- Rb2Ag2PuS4 in C2/m: r2SCAN+rVV10 magnetic moment 0.0 μB per atom
- C32H34N2O2S2 in P-1: r2SCAN+rVV10 shifted to the HSE06 gap refractive index at 30° from [001] at a wavelength of 589 nm 1.42, 589 nm refractive index along an indicatrix axis inclined at 45° to a 1.60, RI at 589 nm (vibration direction 36° from b) 2.22